Calculated properties

* ZnSb₂O₆ (101) on rhombohedral Al₂O₃ (011̄2): r2SCAN+rVV10 work of separation 1.54 J/m², shortest interfacial contact distance 1.78 Å, interfacial dipole shift 0.978 eV
* TaON (100) on HfO₂ (001) [Pbca], lattice match 3: r2SCAN+rVV10 work of separation 3.19 J/m², shortest interfacial contact distance 1.96 Å, interfacial dipole shift -0.0670 eV
* Re (101̄0) on MgF₂ (101): r2SCAN+rVV10 (remark: this method failed a lab check: work of separation) work of separation 1.10 J/m²
* R-3m RbSmO2(10-14) on I4/mcm Ba3SiO5(112): r2SCAN+rVV10 work of separation 0.580 J/m², shortest interfacial contact distance 2.54 Å, interfacial dipole shift 0.732 eV
* KCl (100) on PbS (100), lattice match 2: r2SCAN+rVV10 work of separation 0.269 J/m², shortest interfacial contact distance 3.22 Å, interfacial dipole shift -0.159 eV
* Ni (001)/C-terminated WC (0001) (tungsten carbide structure) interface: r2SCAN+rVV10 (remark: this method failed its lab check) work of separation 6.58 J/m², W_ad (capped at 2γ_metal) 5.83 J/m², equilibrium contact angle 0 deg
* R-3m RbPrSe2(10-14) on F-43m CdSe(110): r2SCAN+rVV10 work of separation 0.56 J/m², shortest interfacial contact distance 2.72 Å, interfacial dipole shift -1.31 eV
* Fm-3m Al(100) on Fm-3m MnSe(100): r2SCAN+rVV10 (remark: this method failed a lab check: work of separation) work of separation 0.754 J/m²
* Fm-3m CaS(100) on Fm-3m AgBr(100): r2SCAN+rVV10 work of separation 1.00 J/m², shortest interfacial contact distance 2.59 Å, interfacial dipole shift -1.00 eV
* Sb₂Te₃ (0001) on SiS₂ (100): r2SCAN+rVV10 work of separation 0.141 J/m², shortest interfacial contact distance 3.76 Å, interfacial dipole shift 0.0641 eV
* Ca (111) on hexagonal BN (0001): r2SCAN+rVV10 (remark: this method failed a lab check: work of separation) work of separation 0.21 J/m²
* TiN (001)/Zr-terminated Zr₂SnC (0001) (211 MAX structure) interface: r2SCAN+rVV10 work of separation 3.11 J/m², W_ad (capped at 2γ_metal) 3.11 J/m², equilibrium contact angle 42 deg, interlayer distance at the interface 2.38 Å